{"compound": "NiCoPdIrSi2", "space_group": "#25", "method": "LDA", "D(E) averaged from about 0.4 eV below to about 0.4 eV above EF [states/eV per atom]": 0.721, "E_mix (ref. IrPdNi2Si2 and IrPdCo2Si2, both P4mm) [meV/atom]": 2.467}
{"compound": "AuPd", "space_group": "#166", "method": "GGA-PBEsol", "D(E) averaged from about 0.4 eV below to about 0.4 eV above EF [states/eV per atom]": 0.852, "highest phonon frequency at q = 0 for the cell used in the calculation [cm⁻¹]": 199.8}
{"compound": "HfGeSe4", "space_group": "#88", "system": "uniaxial [100] strain of +2.4%", "method": "optB86b-vdW", "D(E) averaged from about 0.4 eV below to about 0.4 eV above EF [states/eV per atom]": 0.311}
{"compound": "Pd4La2Sb2AsP", "space_group": "#115", "system": "m/n superlattice, m = 1, n = 1", "method": "r²SCAN", "D(E) averaged from about 0.4 eV below to about 0.4 eV above EF [states/eV per atom]": 0.360}
{"compound": "Cr4ZnCuS8", "space_group": "#119", "system": "neutral S antisite on the Cr site, cell size N_atoms = 28", "method": "HSE", "D(E) averaged from about 0.4 eV below to about 0.4 eV above EF [states/eV per atom]": 0.097, "DOS spin polarization near EF [%]": 77.07, "net μ_spin per cell [μB]": 20, "maximum local spin moment [μB]": 2.918}
{"compound": "Ni2Mn", "space_group": "#12", "system": "uniaxial [010] strain of +0.75%", "method": "GGA-PBEsol", "D(E) averaged from about 0.4 eV below to about 0.4 eV above EF [states/eV per atom]": 1.173, "maximum local spin moment [μB]": 2.745, "energy difference ΔE with respect to the unstrained lattice [meV/atom]": 0.350, "longitudinal stress in uniaxial tension (+) or compression (−) [GPa]": 1.610}
{"compound": "Sn3NbS8", "space_group": "#164", "method": "HISS", "D(E) averaged from about 0.4 eV below to about 0.4 eV above EF [states/eV per atom]": 0.250}
{"compound": "Cu2CaSi", "space_group": "#194", "system": "Cu-site Pt, 1 out of 16", "method": "r2SCAN-L", "D(E) averaged from about 0.4 eV below to about 0.4 eV above EF [states/eV per atom]": 0.353}